Within r2SCAN meta-GGA, Hg8Nb8O25Se3 (P-4) is found to have a cell volume (Z = 1) of 625.2 Å³. LiFeP (P4/nmm) was studied in r2SCAN+rVV10, where its cell volume equals 82.80 Å³, its number of atoms in the cell equals 6 and its volume per atom equals 13.80 Å³. HfNiGe (P4/nmm) was studied in optB88-vdW, where its cell volume equals 94.61 Å³ and its number of atoms in the cell equals 6. BaIn2SnS6 (P1) was studied in r2SCAN+rVV10, where its cell volume equals 264.0 Å³ and its number of atoms in the cell equals 10. VS (P6_3mc) was studied in GGA-PBEsol, where its cell volume (4 atoms) equals 75.26 Å³. Pb5SnZnSe7 (R3m) was studied in GFN1-xTB (tight binding), where its cell volume (hexagonal axes, Z = 3) equals 1048 Å³. Within r2SCAN meta-GGA, Li2BaGeSe4 (I-42m) is found to have a cell volume (Z = 2) of 414.1 Å³. Within r2SCAN meta-GGA, Sc2FeIr3 (P6_3/mmc) is found to have a cell volume (Z = 2) of 193.0 Å³. Na3ScF6 (Fm-3m) was studied in HSE06 hybrid DFT, where its cell volume equals 584.0 Å³ and its number of atoms in the cell equals 40. PbZr2O2 (I4/mmm) was studied in r2SCAN meta-GGA, where its cell volume (Z = 2) equals 163.1 Å³. K2PdSe2 (Cmc2_1) was studied in r2SCAN+rVV10, where its cell volume (20 atoms) equals 545.4 Å³. SrTiO3 (R-3) was studied in GGA-PBEsol, where its cell volume (hexagonal axes, Z = 6) equals 389.9 Å³. AlB3P2As2 (P3m1) was studied in HSEsol, where its cell volume equals 114.5 Å³, its number of atoms in the cell equals 8 and its volume per atom equals 14.31 Å³. Within GGA-PBE, Y2MgSi2 (P4/mbm) is found to have a cell volume (Z = 2) of 217.2 Å³ and a volume per atom of 21.72 Å³. Within SOGGA, TaTiAu8 (Cmmm) is found to have a cell volume of 332.7 Å³ and a number of atoms in the cell of 20. Within r2SCAN+rVV10, chalcopyrite CuAlTe2 is found to have a cell volume (16 atoms) of 433.0 Å³. Ba2PtSiO6 (R-3m) was studied in r2SCAN meta-GGA, where its cell volume (hexagonal axes, 60 atoms) equals 776.4 Å³. Within r2SCAN meta-GGA, cubic Y2O3 (Ia-3) is found to have a cell volume (80 atoms) of 1195 Å³. Within r2SCAN meta-GGA, Y2BiSe (Fd-3m) is found to have a cell volume of 1766 Å³, a number of atoms in the cell of 64 and a volume per atom of 27.59 Å³. Sc2PdRh (P4/mmm) was studied in r2SCAN+rVV10, where its cell volume equals 68.49 Å³, its number of formula units Z equals 1 and its volume per atom equals 17.12 Å³. SnS (Pnma) was studied in vdW-DF-cx, where its cell volume equals 187.9 Å³ and its number of atoms in the cell equals 8. AuAl2TiS5 (Pc) was studied in r2SCAN+rVV10, where its cell volume (Z = 16) equals 2776 Å³ and its volume per atom equals 19.28 Å³. Within PET-MAD-S 1.6 (machine-learned potential), B11 TiAg is found to have a cell volume (Z = 2) of 68.95 Å³ and a volume per atom of 17.24 Å³. Within r2SCAN meta-GGA, Cs2CuBeF6 (P2_1/m) is found to have a cell volume of 350.2 Å³ and a number of atoms in the cell of 20. Within GGA-PBE, VW (Pm-3m) is found to have a cell volume (Z = 1) of 29.33 Å³. C10H8As3O6Nb (C2) was studied in rVV10, where its cell volume (56 atoms) equals 763.7 Å³. Within r2SCAN meta-GGA, RbSbCl2F2 (P2_1/m) is found to have a cell volume of 307.6 Å³, a number of atoms in the cell of 12 and a volume per atom of 25.63 Å³. Within r2SCAN meta-GGA, SrZn2Sb2 (P-3m1) is found to have a cell volume of 136.3 Å³ and a number of atoms in the cell of 5. Within r2SCAN meta-GGA, GaAl3PBi3 (Cm) is found to have a cell volume (Z = 2) of 460.9 Å³. CrPt3Ge (P4/nmm) was studied in GGA-PBE, where its cell volume equals 160.7 Å³ and its number of formula units Z equals 2. La6Al14Sn18Ge2Sb19 (P-3m1) was studied in r2SCAN meta-GGA, where its cell volume equals 1888 Å³ and its number of formula units Z equals 1. Within rMS-RPBEl, Nb2CoNi3Si4 (C222) is found to have a cell volume (20 atoms) of 255.7 Å³ and a volume per atom of 12.78 Å³.